Q: What does r2SCAN+rVV10 give for In3 Rb1 S5 (P2/m) (300 K)?
A: The frequency below which heat is carried (50%) is 53 cm-1 and the frequency below which heat is carried (90%) is 211 cm-1.

Q: What does DFT (r2SCAN) give for Dy3Co2Ge4 (C2/m)?
A: The shear modulus is 61.1 GPa, the Young's modulus is 152 GPa, the Poisson ratio is 0.25, the density is 8.87 g/cm³, the hydrostatic bulk modulus is 99.7 GPa and the universal anisotropy index is 0.52.

Task: estimate the r2SCAN+rVV10 result for Ag1 Cl6 Rb2 Rh1 (Fm$\bar{3}$m).
Answer: bulk over shear modulus 2.39, longitudinal sound speed 4.00 km/s, transverse sound speed 2.07 km/s, mean sound speed 2.32 km/s, Debye temperature 237 K and minimum lattice thermal conductivity 0.53 W/(m K)

Task: estimate the hybrid DFT (HSE06) result for Li3 Np2 S6 U1 (C2/m).
Answer: computed band gap 0.74 eV

Q: What does hybrid DFT (HSE06) give for a Bi$_{i}$ center in Bi2 O6 S1 (C2/c)?
A: The transition level above valence band (+3/+1) is 2.01 eV, the transition level below conduction band (+3/+1) is 2.02 eV and the transition level above valence band (+1/-1) is 3.14 eV.

Task: estimate the DFT (r2SCAN) result for Fe4 Pd1 Ti1 (F$\bar{4}$3m).
Answer: electrons per atom (filled shells, Ti 3d) 2.9, band centre from the Fermi level (filled shells, Ti 3d) -1.80 eV, electrons per atom (filled shells, Fe 3d) 6.8, band centre from the Fermi level (filled shells, Fe 3d) -2.52 eV, electrons per atom (filled shells, Pd 4d) 9.3 and band centre from the Fermi level (filled shells, Pd 4d) -3.34 eV

Task: estimate the DFT (r2SCAN) result for CdZnTe$_2$(110) contacted by Sr.
Answer: interface energy -3.54 J/m²

Q: What does DFT (r2SCAN) give for S3 Sm1 Tb1 (Pnma)?
A: The electron density of states mass is 0.39 m_e, the effective density of conduction states at 300 K is 6e+18 per cm³, the distance to the next conduction band is 0.63 eV, the hole mass is 0.89 m_e, the hole density of states mass is 2.4 m_e and the effective density of valence states at 300 K is 9.1e+19 per cm³.

Task: estimate the r2SCAN+SOC result for electrons in Al1 O6 Sc1 Te1 (P$\bar{3}$1c).
Answer: Seebeck coefficient at 300 K (doping 1e+18 per cm³) -618 μV/K, Seebeck coefficient at 300 K (doping 1e+19 per cm³) -420 μV/K, Seebeck coefficient at 300 K (doping 1e+20 per cm³) -228 μV/K and Seebeck coefficient at 300 K (doping 1e+21 per cm³) -80 μV/K

Task: estimate the DFT (r2SCAN) result for Ga3 Pd2 Sc2 (C2/m).
Answer: interband ε2 (0.5 eV) 73, interband ε2 (0.75 eV) 47, interband ε2 (1 eV) 37, interband ε2 (1.25 eV) 32, interband ε2 (1.5 eV) 23 and interband ε2 (2 eV) 14

Task: estimate the DFT (r2SCAN) result for L12 UIn$_3$.
Answer: absorption of a small sphere in water (400 to 700 nm) 14 μm²/μm³ and absorption of a small sphere in water (700 to 1350 nm) 3.7 μm²/μm³

Q: What does DFT (r2SCAN) give for Bi1 Pt1 Zr6 (Pm$\bar{3}$)?
A: The interband ε2 (3 eV) is 9.2 and the interband ε2 (5 eV) is 8.0.